Computed values

DFT (PBEsol) gives Al1 Li1 Mg2 Se4 (I-42m) a unit-cell volume (16 atoms) of 393.6 Å³.
hybrid DFT (HSE06) predicts that Mo1 Ru3 (Pm-3m) has a unit-cell volume (4 atoms) of 54.93 Å³.
DFT (PBEsol) gives ZrGeSi2O8 (Pm) a unit-cell volume (Z = 1) of 113.2 Å³.
MACE-MPA-0 (machine-learned potential) predicts that Co2 Fe1 Ni2 (R3m) has a unit-cell volume (hexagonal axes) of 167.5 Å³, a number of formula units Z of 3 and a volume per atom of 11.17 Å³.
DFT (PBEsol) predicts that VCo3Ga4 (P4/mmm) has a unit-cell volume of 95.93 Å³ and a number of formula units Z of 1.
r2SCAN+rVV10 predicts that Ge1 O3 Sn1 (R-3) has a unit-cell volume (hexagonal axes) of 438.0 Å³ and a number of formula units Z of 6.
DFT (r2SCAN) gives Ag4 Mg1 O6 (R-3m) a unit-cell volume (hexagonal axes, 33 atoms) of 526.7 Å³.
SevenNet-l3i5 (machine-learned potential) gives Cd2 Li2 P1 Sb1 (R3m) a unit-cell volume (hexagonal axes) of 398.2 Å³, a number of atoms in the cell of 18 and a volume per atom of 22.12 Å³.